Simulation summary

r2SCAN+U run on Fe₁₇Rb₁₃O₃₂ (I-4, tetragonal) finished: lead of the lowest order, collinear or not, over parallel spins = 332 meV per magnetic atom